compound	symmetry	system	theory	result
CaRhAlSi2	I-4m2	-	MACE-MPA-0 (machine-learned potential)	min. optical phonon freq. at Γ (imag. as negative) 104.2 cm^-1
Ni2PaH6	P6/mmm	-	r2SCAN	magnetic moment on the protactinium atom 0.79 μ_B; magnetic moment on the nickel atom 0.11 μ_B
Al4P2AsSb	Pmm2	pressure: 1 GPa	HSE06	calculated Eg^dir 1.304 eV
VAl2F9	P-3m1	-	r²SCAN+U and HSE06	static εr 5.0